DFT results

[r2SCAN, harmonic, at constant volume] ZrSb2 in No. 140: harmonic heat capacity at 298 K by r2SCAN = 72.0 J/(mol K)
[r2SCAN+rVV10, harmonic, at constant volume] Ba3Zn2Ga4 in P-6m2: harmonic heat capacity at 298 K by r2SCAN = 218.7 J/(mol K)
[r2SCAN, harmonic, at constant volume] La3Au3Sb4 in No. 220: harmonic heat capacity at 298 K by r2SCAN = 244 J/(mol K)
[r2SCAN, harmonic, at constant volume] W2Si in No. 140: harmonic heat capacity at 298 K by r2SCAN = 66.0 J/(mol K)
[r2SCAN, harmonic, at constant volume] Sc2MoO6 in No. 150, element: O: harmonic heat capacity at 298 K by r2SCAN = 168.3 J/(mol K)
[r2SCAN, harmonic, at constant volume] SrIr3B2 in No. 191: harmonic heat capacity at 298 K by r2SCAN = 126.6 J/(mol K)
[r2SCAN, harmonic, at constant volume] Sc3GaO in No. 221: harmonic heat capacity at 298 K by r2SCAN = 109.5 J/(mol K)
[r2SCAN, harmonic, at constant volume] Ti2Be17 in R-3m: harmonic heat capacity at 298 K by r2SCAN = 296 J/(mol K)
[r2SCAN, harmonic, at constant volume] Nb10ZnAl4 in No. 136: harmonic heat capacity at 298 K by r2SCAN = 344 J/(mol K)
[r2SCAN, harmonic, at constant volume] Zn3InGaO6 in No. 160: harmonic heat capacity at 298 K by r2SCAN = 216 J/(mol K)
[r2SCAN, harmonic, at constant volume] Sm2GeO5 in No. 14: harmonic heat capacity at 298 K by r2SCAN = 155.2 J/(mol K)
[r2SCAN+rVV10, harmonic, at constant volume] SrPtSi in No. 198: harmonic heat capacity at 298 K by r2SCAN = 69.0 J/(mol K)
[r2SCAN+rVV10, harmonic, at constant volume] Cd2ZnTe2Se in No. 36: harmonic heat capacity at 298 K by r2SCAN = 144.6 J/(mol K)
[r2SCAN, harmonic, at constant volume] Ag6(TeO6)(O2) in No. 148: harmonic heat capacity at 298 K by r2SCAN = 318 J/(mol K)
[r2SCAN+rVV10, harmonic, at constant volume] In5As3S3 in No. 25: harmonic heat capacity at 298 K by r2SCAN = 256 J/(mol K)
[r2SCAN, harmonic, at constant volume] GaTi3N2 in No. 194: harmonic heat capacity at 298 K by r2SCAN = 117.6 J/(mol K)
[r2SCAN, harmonic, at constant volume] Bi2MgSnO6 in No. 14: harmonic heat capacity at 298 K by r2SCAN = 205 J/(mol K)
[r2SCAN, harmonic, at constant volume] Be2PoTe in No. 33: harmonic heat capacity at 298 K by r2SCAN = 84.0 J/(mol K)
[r2SCAN, harmonic, at constant volume] Hf2MoSi2 in No. 127: harmonic heat capacity at 298 K by r2SCAN = 110.0 J/(mol K)
[r2SCAN, harmonic, at constant volume] Y2HfS5 in C2/m: harmonic heat capacity at 298 K by r2SCAN = 182.4 J/(mol K)
[r2SCAN, harmonic, at constant volume] Nb2Sn in No. 139: harmonic heat capacity at 298 K by r2SCAN = 70.8 J/(mol K)
[r2SCAN, harmonic, at constant volume] HfZn in No. 221: harmonic heat capacity at 298 K by r2SCAN = 48.0 J/(mol K)
[r2SCAN+rVV10, harmonic, at constant volume] BaB2S4 in No. 9: harmonic heat capacity at 298 K by r2SCAN = 133.7 J/(mol K)
[r2SCAN+rVV10, harmonic, at constant volume] BeMoO4 in No. 2: harmonic heat capacity at 298 K by r2SCAN = 97.8 J/(mol K)